First-principles data

Within r²SCAN, Sn₂TmZn in #129 is found to have a Bader partial charge averaged over Tm sites of 1.47 e, a Bader partial charge averaged over Zn sites of -0.19 e and a Bader partial charge averaged over Sn sites of -0.64 e.

Cl₁₀K₄OW₂ in #139 was studied in r²SCAN + SOC, where its magnetocrystalline anisotropy energy per unit volume equals -3.50 MJ/m³ and its anisotropy energy E_ani equals -4.8 meV per magnetic atom.